At the r²SCAN level, Zr$_{4}$CON$_{2}$ in No. 10 shows an abs. cross section per particle volume (small sphere in water, 400–700 nm) of 42 μm²/μm³ and an abs. cross section per particle volume (small sphere in water, 700–1350 nm) of 2.8 μm²/μm³.

According to r²SCAN, Mg$_{2}$BaGe in No. 129 has an abs. cross section per particle volume (small sphere in water, 400–700 nm) of 13 μm²/μm³ and an abs. cross section per particle volume (small sphere in water, 700–1350 nm) of 5.8 μm²/μm³.